DFT results

With r2SCAN+SOC, we obtain for electrons in Ca(AsF6)2 in P-4m2 a maximum PF/τ at 300 K of 3.7 ×10¹⁰ W/(m K² s), a maximum PF/τ at 600 K of 10 ×10¹⁰ W/(m K² s) and a maximum PF/τ at 900 K of 17 ×10¹⁰ W/(m K² s).